Computed values

[r²SCAN+Gutzwiller] NaNb6Se8 (I-42m): mass enhancement by the Gutzwiller approximation = 1.09, root-mean-square local moment along one axis by the Gutzwiller approximation, on the most magnetic site = 1.682 μB